Simulation summary

| Crystal | Space group | Theory | Energy above the convex hull [meV per atom] | Crystal binding energy relative to isolated atoms [eV per atom] | Density of states at the Fermi level [per eV per atom] | Sommerfeld parameter γ from the bare DOS at E_F [mJ/(mol K²)] | Density [g/cm^3] | DFT+SOC formation energy [eV per atom] |
|---|---|---|---|---|---|---|---|---|
| Sc3Hf | Imm2, No. 44 | r2SCAN meta-GGA | 38 | 4.57 | 0.95 | 9.00 | 5.43 | 0.033 |